DFT results

Crystal	Space group	Method	Result
orthorhombic Al₂GaInHf₈N₄	Imm2	r²SCAN	cell volume 504.3 Å³; number of formula units Z 2; volume per atom 15.76 Å³
trigonal HfSiC₂	P3m1	GGA-PBE	unit-cell volume 106.9 Å³; number of atoms in the cell 8
monoclinic RhBa₆Te₂I₃	C2/m	r2SCAN+rVV10	unit cell volume 999.6 Å³; number of atoms in the cell 24; volume per atom 41.65 Å³
hexagonal Ga₃Ni₂Ti₃	P-62m	MACE-MPA-0 (machine-learned potential)	unit cell volume (Z = 1) 116.7 Å³
SnGeO3	R3m	BEEF-vdW	cell volume (hexagonal axes, 15 atoms) 185.9 Å³
orthorhombic FeLuO₃	-	PBE+D3	cell volume V (Z = 4) 218.6 Å³
orthorhombic AuCaBa₂	Pmmn	r²SCAN	unit cell volume 358.7 Å³; number of atoms in the cell 8
cubic BaAs₂O₆	P4₁32	GGA-PBEsol	unit cell volume 472.0 Å³; number of formula units Z 4
ZnAg3	P63/mmc	r²SCAN	unit-cell volume (Z = 2) 131.8 Å³
α-B2O3	P3121	r²SCAN	conventional cell volume (Z = 3) 137.1 Å³
orthorhombic Hf₂NbZrSi₄	Pmmm	PET-OMat-S (machine-learned potential)	volume of the conventional unit cell (Z = 1) 139.1 Å³; volume per atom 17.38 Å³
La3O4At	P4/mmm	r²SCAN	cell volume V 172.2 Å³; number of atoms in the cell 8; volume per atom 21.53 Å³
half-Heusler PtScSb	F-43m	MACE-MPA-0 (machine-learned potential)	cell volume (12 atoms) 259.2 Å³
NiRu6Al	P4/mmm	GGA-PBEsol	volume of the conventional unit cell 104.7 Å³; number of formula units Z 1
trigonal AlSc₂Ga₃P₅N	P31m	MACE-MPA-0 (machine-learned potential)	unit-cell volume 247.6 Å³; number of formula units Z 1; volume per atom 20.63 Å³
TaPd2	I4/mmm	TM	cell volume (Z = 2) 93.91 Å³; volume per atom 15.65 Å³
trigonal Ta₂HfS₅Se	P3m1	rVV10	volume of the unit cell 191.6 Å³; number of atoms in the cell 9
orthorhombic perovskite sodium magnesium fluoride	-	MS2	unit-cell volume 222.2 Å³; number of atoms in the cell 20; volume per atom 11.11 Å³
orthorhombic Si₂CO₆	C222	GGA-PBEsol	volume of the unit cell 209.7 Å³; number of formula units Z 2
rhombohedral ZnSiPBi	R3m	GGA-PBE	unit-cell volume (hexagonal axes) 301.8 Å³; number of formula units Z 3; volume per atom 25.15 Å³
cubic TlNaGeF₆	F-43m	DFT-LDA	cell volume 530.6 Å³; number of atoms in the cell 36
tetragonal ZnIr₃	I4/mmm	r2SCAN+SOC	unit cell volume 112.0 Å³; number of formula units Z 2
monoclinic ordered Mg₀.₂Hg₀.₈S₀.₂Se₀.₈	Cm	GGA-PBEsol	cell volume 554.5 Å³; number of atoms in the cell 20
tetragonal CuRu₂	I4/mcm	PET-OMat-S (machine-learned potential)	unit cell volume (12 atoms) 161.7 Å³; volume per atom 13.47 Å³